Calculated properties

optB88-vdW gives Cd$_{2}$SnPbP$_{4}$ (I-4, No. 82) a volume of the conventional unit cell of 440.5 Å³ and a number of formula units Z of 2.